DFT results

r2SCAN with HSE06 band edges predicts that interstitial O (O_i) in trigonal SrGeTeO6 (#149) has a transition level above valence band (+1/0) of 1.79 eV and a transition level below conduction band (+1/0) of 3.34 eV. HSE06 gives a Si substitutional on N (Si_N) in rhombohedral Al2(CN2)3 (#167) (remark: further charges may be stable) a transition level above valence band (+3/+1) of 2.34 eV, a transition level below conduction band (+3/+1) of 1.84 eV, a transition level above valence band (+1/0) of 2.60 eV, a transition level below conduction band (+1/0) of 1.57 eV, a transition level above valence band (0/-1) of 3.11 eV and a transition level below conduction band (0/-1) of 1.07 eV. HSE06 predicts that a Li-site vacancy (V_Li) in monoclinic LiTiF5 (#15) has a transition level above valence band (+1/-1) of 1.64 eV and a transition level below conduction band (+1/-1) of 4.74 eV. HSE06 predicts that Ni on Mg's site in geikielite (MgTiO3) (R-3) (remark: further charges may be stable) has a transition level above valence band (+4/+2) of 0.47 eV, a transition level below conduction band (+4/+2) of 4.84 eV, a transition level above valence band (+2/+1) of 0.98 eV, a transition level below conduction band (+2/+1) of 4.33 eV, a transition level above valence band (+1/0) of 1.12 eV and a transition level below conduction band (+1/0) of 4.19 eV. HSE06 predicts that a Cl substitutional on O (Cl_O) in orthorhombic CaC2O4 (#53) (site 4h at 0 0.47 0.18) has a transition level above valence band (+1/0) of 2.67 eV and a transition level below conduction band (+1/0) of 2.26 eV. HSE06 predicts that S on the In site (S_In) in tetragonal AgInS2 has a transition level above valence band (+2/+1) of 0.27 eV, a transition level below conduction band (+2/+1) of 1.26 eV, a transition level above valence band (+1/0) of 0.45 eV, a transition level below conduction band (+1/0) of 1.08 eV, a transition level above valence band (0/-1) of 0.83 eV and a transition level below conduction band (0/-1) of 0.70 eV. r2SCAN with HSE06 band edges predicts that F on S's site in HgZn2S3 (Fdd2) (site 16b at 0.02 0.42 0.62) has a transition level above valence band (+1/-1) of 1.51 eV and a transition level below conduction band (+1/-1) of 0.60 eV. r2SCAN with HSE06 band edges predicts that F on O's site in Ba3SrSb2O9 (P-1) (site 2i at 0.42 0.26 0.57) has a transition level above valence band (+1/-1) of 3.48 eV and a transition level below conduction band (+1/-1) of 1.64 eV.